Calculated properties

Compound & Symmetry & Case & Functional & Result \\
\hline
HfTa$_{2}$Rh$_{3}$Zn$_{6}$ & Cmm2 & - & mTASK & electronic density of states near the Fermi level (within about 0.4 eV) 0.389 states/eV per atom \\
WV$_{3}$SeTe$_{7}$ & R3m & - & r²SCAN & electronic density of states near the Fermi level (within about 0.4 eV) 0.269 states/eV per atom; spin polarization near E$_{F}$ 33.75 %; maximum spin magnetic moment on a single atom 1.264 μB \\
MoRu$_{4}$Al$_{3}$ & I4/mmm & ruthenium-site copper, 1 in 16 & PBEsol & electronic density of states near the Fermi level (within about 0.4 eV) 0.371 states/eV per atom \\
Mg9Si5 & P63/m & Al substituting for Si (site 2 of 3), 1 in 10 & HSE06 & electronic density of states near the Fermi level (within about 0.4 eV) 0.164 states/eV per atom \\
AgAu3Cu2Sn2 & Pm & neutral Ag vacancy, 32-atom cell & HSE06 & electronic density of states near the Fermi level (within about 0.4 eV) 0.289 states/eV per atom \\
Mg3AuZn8 & R3m & Ga substituting for Zn (site 2 of 4), 12.5% Ga & TM & electronic density of states near the Fermi level (within about 0.4 eV) 0.249 states/eV per atom \\
Fe$_{5}$CoPt$_{2}$ & I4/mmm & neutral iron antisite on the platinum site, 32-atom cell & PBEsol & electronic density of states near the Fermi level (within about 0.4 eV) 1.204 states/eV per atom; spin polarization near E$_{F}$ -29.03 %; total spin magnetic moment of the cell 63.31 μB; maximum spin magnetic moment on a single atom 2.646 μB \\
CoRhAs$_{2}$ & Pmn2$_{1}$ & - & PBEsol & electronic density of states near the Fermi level (within about 0.4 eV) 0.540 states/eV per atom \\